Calculated properties

Calculations on CeCr6S8 (space group R-3, #148) with HSE06 yield a calculated band gap of 0.55 eV.

With optB88-vdW, we obtain for C2N2S4 (space group P21/c, #14) (remark: doubtful: it includes the strain energy of another functional's geometry) an energy of formation of 0.26 eV per atom.

With r2SCAN with HSE06 band edges, we obtain for interstitial H in Y(BH4)3 (space group Fm-3c) (remark: further charges may be stable) a zero phonon line (hole capture at charge -1) of 4.53 eV, a relaxation energy (hole capture at charge -1) of 0.95 eV, a mean phonon energy (hole capture at charge -1) of 148 meV, a classical barrier to nonradiative capture (hole capture at charge -1) of 3.38 eV, an emission peak if radiative (hole capture at charge -1) of 3.58 eV and an emission width at 300 K (hole capture at charge -1) of 0.88 eV.

With r2SCAN+rVV10, we obtain for InAsTe3 (space group P21/m, #11) a mean phonon frequency (In) of 95 cm-1, a mean phonon frequency (As) of 118 cm-1 and a mean phonon frequency (Te) of 93 cm-1.